[hybrid DFT (HSE06)] CdGePAs (P1): energy relative to the Cc order = 2.867 meV/atom